DFT results

Crystal  Space group  System  Functional  Remark  Enthalpy of formation [eV per atom]  measured
Bi3Te4  R-3m, no. 166  -  r²SCAN+rVV10  -  -0.19  -
ordered Sn0.125Ge0.875AsSe  P2, no. 3  -  PET-OMat-S+D3(BJ) (machine-learned potential)  -  -0.12  -
SrBi2O4  Pnma, no. 62  -  r²SCAN+rVV10  -  -1.89  -
ordered Rb0.5K1.5NaP  P3m1, no. 156  -  DFT-HSE06  -  -0.29  -
Sc2Co2Ga  Immm, no. 71  -  DFT-r2SCAN  -  -0.40  -
CsMnPuS3  Cmcm, no. 63  -  r²SCAN+rVV10  -  -1.69  -
Hf3RuZn2  P4/mmm, no. 123  -  DFT-r2SCAN  -  -0.43  -
CaIn2Se4  Cmcm, no. 63  -  r²SCAN+rVV10  -  -1.11  -
Ni5Ag  P4/mmm, no. 123  -  DFT (LDA)  doubtful: it includes the strain energy of another functional's geometry  0.15  -
lithium nitrate (LiNO3)  R-3c, no. 167  -  vdW-DF2  -  -1.03  formation enthalpy = -483.1 kJ/mol (298 K)
Hf2ZrIrAu2Al3  Amm2, no. 38  -  DFT-r2SCAN  -  -0.83  -
Au2ZnSnSTe3  Cm  -  DFT-r2SCAN  -  -0.20  -
Ir3Sn2Ge2  C2/m, no. 12  -  DFT-r2SCAN  -  -0.22  -
Sc2MgIr  P4/mmm  -  DFT-r2SCAN  -  -0.60  -
Li2PbGeSe2S2  Fmm2, no. 42  -  WC  -  -0.82  -
Ti4SiC2S  P-6m2, no. 187  -  BEEF-vdW  -  -1.03  -
Sc6Rh2O  P21/c, no. 14  -  DFT-r2SCAN  -  -1.18  -
CuV2Te4  Fd-3m, no. 227  -  r²SCAN+rVV10  -  -0.41  -
Hf3Fe4Ga  R-3m  -  rVV10  -  -0.28  -
2H-tantalum diselenide  P63/mmc, no. 194  -  DFT-r2SCAN  -  -0.94  -
Ca2PdIrIn  Pmmm  1 + 1 superlattice  DFT-r2SCAN  -  -0.66  -
NaK2I3  P-3m1, no. 164  -  vdW-DF2  -  -1.74  -
K2MgMnCl6  R-3m, no. 166  -  r²SCAN+U+rVV10  -  -2.04  -
SrMn3Br8  R-3m, no. 166  -  r²SCAN+U+rVV10  -  -1.50  -
LiMgH3  R3c, no. 161  -  DFT-r2SCAN  -  -0.34  -
VPd3Au2  Cmmm  -  DFT-r2SCAN  -  -0.21  -
CdBeTe2  P-4m2  -  r²SCAN+rVV10  -  -0.43  -
Cs2NpF6  P-3m1, no. 164  -  r²SCAN+U  -  -3.60  -
Ca2LaRh9  R-3m, no. 166  -  DFT-r2SCAN  -  -0.39  -
strontium hexafluorogermanate (SrGeF6)  Fm-3m, no. 225  -  DFT-r2SCAN  -  -3.30  -
HfCoGa2  I4mm  -  DFT-r2SCAN  -  -0.48  -
LiCrW2O8  C2/c, no. 15  -  r²SCAN+U  -  -2.31  -